Simulation summary

With r2SCAN shifted to the HSE06 gap, we obtain for PtS2 [Pnma] a calculated absorption onset relative to the band gap of 0.27 eV, a direct absorption edge (α = 10 μm⁻¹) of 1.78 eV, an α at 589 nm (direct transitions only) of 27 per μm and a η_max of an ideal 0.5 μm thick solar cell (direct transitions only) of 25.1 %.

Calculations on orthorhombic Mo2Si6Ta [C222] with DFT (r2SCAN) yield an average volume per atom of 13.7 Å³ per atom.

Calculations on rhombohedral In3Na4S8Sc [R-3m] with DFT (r2SCAN) yield a mean Bader charge on sodium atoms of 0.86 e, a mean Bader charge on scandium atoms of 1.92 e, a mean Bader charge on indium atoms of 1.47 e and a mean Bader charge on sulfur atoms of -1.22 e.

With r2SCAN+rVV10, we obtain for the (11-23) surface of Ag3Sn3Se8 [R-3m] (remark: perhaps lowered by a distortion) a surface energy σ of 0.42 J m⁻².

With DFT (r2SCAN), we obtain for MgTiRhAl [F-43m] an ε(0) of 39.8.

With r2SCAN+rVV10, we obtain for monoclinic I3NiSc3 [P21/m] an average volume per atom of 27.7 Å³ per atom.

Calculations on the (10-10) surface of La3Ir2PtSn3 [P-62m] (13.0 Å film) with HSE12s yield a density of states within about 0.2 eV of the Fermi energy of 0.437 states/eV per atom.

With r2SCAN+rVV10, we obtain for tetragonal Bi2InZr2 [P4/mbm] an E_form of -0.34 eV atom⁻¹.

Calculations on wurtzite HgS with r2SCAN+rVV10 yield a total solar absorptance of an opaque surface of 75 %, a T_vis of a 10 nm film of 65 %, a width of the hyperbolic frequency range of 0.00 eV and an absorptive part ε_2 of the interband dielectric function averaged from 800 to 2500 nm of 3.0.

Calculations on Zn at the Al position (Zn_Al) in amorphous Al50N50 (arithmetic mean over sites) with hybrid DFT (HSE06) (remark: this method failed its lab check in oxides; a learned potential made the glass; the carrier often lies away from the defect) yield a (0/-) defect level above the top of the valence band of 0.73 eV and a (0/-) defect level below the bottom of the conduction band of 2.79 eV.

Calculations on monoclinic GaN2Sc [P2/m] (biaxially strained by +2.4% in the (100) plane, cell otherwise fixed) with DFT (r2SCAN) yield a ΔE vs. the undeformed cell of 19.50 meV/atom and a direction-averaged in-plane stress σ_ip (positive for tension) of 11.76 GPa.

With DFT (r2SCAN), we obtain for trigonal CaLaSi2Zn2 [P-3m1] an unscreened Drude plasma energy of 2.64 eV, a lowest of the three principal unscreened plasma energies of 1.45 eV, an energy of the lowest-lying plasmon of 13.59 eV, a total solar absorptance of an opaque surface of 54 %, a T_vis of a 10 nm film of 25 % and a width of the hyperbolic frequency range of 0.00 eV.

Calculations on Nb2W3Mo4 [P-3m1] with PET-MAD-S 1.6 (machine-learned potential) (remark: without LO-TO splitting) yield an ω_max(Γ) of 220 cm⁻¹.

With DFT (r2SCAN), we obtain for triclinic Ag2S3SeSiSr [P1] a Raman shift Δν̃ of the most intense peak of 338 cm⁻¹, an area fraction of the most intense Raman line in per cent of 29, a differential Raman cross section per unit volume of the strongest line of 880 ×10⁻⁹ per cm per sr, a total Raman efficiency S_tot of 3000 ×10⁻⁹ per cm per sr and an average electronic dielectric constant of 5.96.

With DFT (r2SCAN), we obtain for monoclinic CaC5H2O4N2·H2O [P21/c] a G of 19 GPa and a Young's modulus E of 48 GPa.

Calculations on tetragonal Co4Ge2ScSn4 [I-42m] with DFT (r2SCAN) yield a calculated band gap in the presence of spin-orbit coupling of 0.00 eV.

With r2SCAN with HSE06 band edges, we obtain for an O vacancy defect (Vac_O) in inverse spinel O4SnZn2 [Imma] (Wyckoff site 8h, x = 0, y = 0.02, z = 0.23) (remark: further charges may be stable) a ZPL (h⁺ capture at q = +1) of 1.94 eV, a reorganisation energy λ for hole capture by a centre of charge +1 of 0.98 eV, an average phonon energy ⟨ħω⟩ for hole trapping at a defect of charge +1 of 42 meV, a lower limit of the Huang-Rhys parameter for hole capture at q = +1 of 23.2, a classical energy barrier for hole capture by multiphonon emission at charge +1 of 0.24 eV and an emission peak energy for radiative hole capture in charge state +1 of 0.96 eV.

Calculations on tetragonal GaMn2Pd9 [P4/mmm] with DFT (r2SCAN) yield a site-resolved magnetic moment (Mn) of 4.16 μB.

Calculations on monoclinic C4H7KO6 [Cc] with r2SCAN+rVV10 yield an electric field gradient (EFG) V_zz at potassium nuclei of 1.45 ×10²¹ V/m², an EFG asymmetry (K) of 0.97, a magnitude of the K quadrupole coupling constant of 2.12 MHz and a highest zero-field quadrupole resonance frequency of the K nuclei of 1.21 MHz.

Calculations on tetragonal Au2CeGa2 [I4/mmm] with OFR2 (remark: doubtful) yield a net spin moment of 0.19 μB per atom.

With DFT (PBEsol), we obtain for rhombohedral Cd3HgS3Se [R3m] (at the lattice parameters of HgZn3S3Se) a calculated minimum direct energy gap of 0.450 eV.

Calculations on trigonal BaCu2Si2Y [P-3m1] with DFT (r2SCAN) yield an average volume per atom of 21.6 Å³ per atom.

Calculations on an O vacancy defect (Vac_O) in triclinic AuClO3Se [P-1] (lattice site 2i, frac. coords [0.34, 0.65, 0.05]) with r2SCAN+rVV10 with HSE06 band edges (remark: further charges may be stable) yield a number of unpaired electrons in the +2 charge state of 0.00, a number of unpaired electrons in the +1 charge state of 1 and a number of unpaired electrons in the 0 charge state of 0.00.

Calculations on orthorhombic Cu6Ni5Zn [Cmmm] with DFT (r2SCAN) yield a Ni 3d PDOS per atom integrated over occupied states of 9.0, an E_F-referenced center of mass of the occupied Ni 3d partial DOS of -1.39 eV, a Cu 3d PDOS per atom integrated over occupied states of 9.8, an E_F-referenced center of mass of the occupied Cu 3d partial DOS of -2.90 eV, a Zn 3d PDOS per atom integrated over occupied states of 10 and an E_F-referenced center of mass of the occupied Zn 3d partial DOS of -7.57 eV.